We ran PBEsol on anti-Ruddlesden–Popper Ca4As2O (I4/mmm) and found that its cell volume V (14 atoms) is 311.1 Å³ and its volume per atom is 22.22 Å³.

When rock-salt europium monotelluride is calculated with BEEF-vdW, the unit-cell volume (Z = 4) is 295.2 Å³.

When Pt4B (R3c) is calculated with r²SCAN, the volume of the conventional unit cell (hexagonal axes, 30 atoms) is 423.9 Å³.

When CsAl2SbTe2 (P-4m2) is calculated with HSE06+D3, the cell volume V is 194.5 Å³, the number of atoms in the cell is 6 and the volume per atom is 32.42 Å³.

We ran r²SCAN+rVV10 on cesium nonachlorodibismuthate (Cs₃Bi₂Cl₉) (P3̄m1) and found that its unit-cell volume is 462.3 Å³ and its number of atoms in the cell is 14.

We ran r²SCAN on ordered Hf₀.₅Zr₀.₅O₂ (P4̄m2) and found that its volume of the conventional unit cell (6 atoms) is 67.18 Å³.

We ran PET-OMAD-S (machine-learned potential) on ordered Ga₀.₆₂₅Al₀.₃₇₅Sb₀.₃₇₅As₀.₆₂₅ (P3m1) and found that its unit cell volume (16 atoms) is 399.1 Å³.

When PbCdSSe (P63mc) is calculated with PET-OMat-S (machine-learned potential), the unit cell volume (Z = 2) is 264.7 Å³.

We ran PET-OMat-S (machine-learned potential) on SnCo₂Mn₄Si (P4̄m2) and found that its conventional cell volume is 98.17 Å³ and its number of formula units Z is 1.

We ran r²SCAN on Al₃CuRh (I4mm) and found that its unit cell volume is 137.0 Å³, its number of atoms in the cell is 10 and its volume per atom is 13.70 Å³.

When MnZr₂Ta (Immm) is calculated with MACE-MPA-0 (machine-learned potential), the unit cell volume is 144.5 Å³ and the number of formula units Z is 2.

We ran r²SCAN on Ir2Zn2In (P-3m1) and found that its cell volume V (Z = 1) is 85.55 Å³.

When SrBa₇O₈ (P6̄m2) is calculated with PBEsol+D3(BJ), the volume of the conventional unit cell is 305.9 Å³ and the number of formula units Z is 1.

When LaPd2AsP (I4mm) is calculated with LDA, the unit-cell volume is 177.5 Å³, the number of formula units Z is 2 and the volume per atom is 17.75 Å³.

When niobium monophosphide (NbP) (P6̄m2) is calculated with r²SCAN, the unit-cell volume is 32.04 Å³ and the number of formula units Z is 1.

We ran GFN1-xTB (tight binding) on CGeSi₄ (P3m1) and found that its volume of the unit cell (Z = 2) is 226.0 Å³.

When IrFe₁₅ (Pm3̄m) is calculated with r²SCAN, the unit cell volume (Z = 1) is 191.4 Å³ and the volume per atom is 11.96 Å³.

We ran PBE+U on Bi5FeTi3O15 (Cm) and found that its unit cell volume (48 atoms) is 654.7 Å³.

We ran rev-vdW-DF2 on zinc-blende CdTe (F-43m) and found that its cell volume V is 281.8 Å³ and its number of atoms in the cell is 8.

When K2AgAuS2 (P-6m2) is calculated with r²SCAN, the unit-cell volume is 148.8 Å³, the number of atoms in the cell is 6 and the volume per atom is 24.80 Å³.

When SrNi2F6 (P-31m) is calculated with r²SCAN, the unit cell volume is 124.4 Å³ and the number of atoms in the cell is 9.

When praseodymium hexaboride (PrB₆) (Pm3̄m) is calculated with r²SCANh, the conventional cell volume is 70.77 Å³ and the number of formula units Z is 1.

When CuBS (R3m) is calculated with PBE, the conventional cell volume (hexagonal axes, 9 atoms) is 120.9 Å³.

When Al₂CoSi (P6₃/mmc) is calculated with r²SCAN, the volume of the unit cell is 104.8 Å³ and the number of formula units Z is 2.

When Sb2POCl (P4/nmm) is calculated with SevenNet-0 (machine-learned potential), the cell volume (Z = 2) is 222.1 Å³.

We ran r²SCAN on Rb2K2RuO4 (C2/m) and found that its volume of the conventional unit cell (18 atoms) is 360.7 Å³.

We ran r²SCAN on Hf₃GeO₈ (I4̄2m) and found that its unit cell volume (24 atoms) is 259.4 Å³.

When ordered Si₀.₅Ge₀.₅ (P2₁) is calculated with PET-OMat-S (machine-learned potential), the cell volume V (32 atoms) is 702.6 Å³.

We ran PBEsol on Ag₂PdMg₂Ca (P3̄m1) and found that its unit-cell volume is 114.0 Å³ and its number of formula units Z is 1.

We ran PET-MAD-S 1.6 (machine-learned potential) on GaCa₄Sb (R3̄m) and found that its cell volume V (hexagonal axes, 18 atoms) is 607.3 Å³ and its volume per atom is 33.74 Å³.

We ran r²SCAN on orthorhombic BaF2 (Pnma) and found that its conventional cell volume is 214.6 Å³ and its number of formula units Z is 4.

We ran HSE06 on Sn₂ZnCa₃ (P4/mmm) and found that its volume of the conventional unit cell is 163.5 Å³ and its number of formula units Z is 1.